First-principles data

r2SCAN meta-GGA gives Ce2MgPd3Si4 [P-4m2] a formation energy per atom of -0.8 eV per atom.

r2SCAN with HSE06 band edges gives a lithium atom occupying a calcium lattice site (Li_Ca) in beta-Ca₂SiO₄ (site 4e at 0.3 0.66 0.57) (remark: further charges may be stable) a no. of unpaired electrons for defect charge 0 of 1 and a no. of unpaired electrons for defect charge -1 of 0.00.

r2SCAN+U predicts that FeCuNa₂O₄ [No. 10] has a ρ_calc of 4.43 g/cm^3, an energy above the lowest-energy combination of other phases of 45 meV per atom and a density of states at the Fermi level of 0.39 per eV per atom.

r2SCAN meta-GGA gives GaAuTe₂ [No. 122] (remark: without LO-TO splitting) an ω_max(Γ) of 199 cm⁻¹.

r2SCAN meta-GGA predicts that Cu₄Pt₃ [No. 160] (at 1.5 GPa) has a relative volume variation of -0.708 %.

DFT (PBEsol) predicts that the (100) surface plane of SnRhIrLaP [No. 129] (6.2 Å film) has a vacuum work function of 4.0 eV.

r2SCAN meta-GGA predicts that Ca2YMg6 [P6/mmm] has an elastic stiffness C11 of 74.1 GPa, an elastic stiffness C12 of 19.4 GPa, an elastic stiffness C13 of 15.9 GPa, an elastic stiffness C33 of 47.0 GPa and an elastic stiffness C44 of 14.7 GPa.

r2SCAN meta-GGA gives Cr₃InMg₂S₈ [No. 166] (remark: without LO-TO splitting) an ω_max(Γ) of 382 cm⁻¹.